Calculated properties

Crystal & Space group & Case & Theory & Remark & Highest optical phonon frequency at Γ [cm⁻¹] \\
\hline
hexagonal Ag2Li2SeTe & P-6m2 & - & PET-OMAD-S (machine-learned potential) & without LO-TO splitting & 299 \\
monoclinic BaCrF7Mg & P2_1/c & - & r2SCAN+U & without LO-TO splitting & 621 \\
monoclinic Ge2H6KNa & Pm & - & GGA-PBEsol & without LO-TO splitting & 1714 \\
cubic AlNbO4 & F-43m & same cell size and shape as GaNbO4 & GGA-PBEsol & without LO-TO splitting & 953 \\
ScRhCuSi2 & I-4m2 & - & GGA-PBEsol & without LO-TO splitting & 497 \\
orthorhombic O5Pb2Ti2 & Pmmm & - & MACE-MPA-0 (machine-learned potential) & without LO-TO splitting & 509 \\
orthorhombic Cs3O2PS2 & Imm2 & - & PET-MAD-S 1.6 (machine-learned potential) & without LO-TO splitting & 1073 \\
tetragonal GaI4Na3 & I4/mmm & - & PET-OMat-S (machine-learned potential) & without LO-TO splitting & 120 \\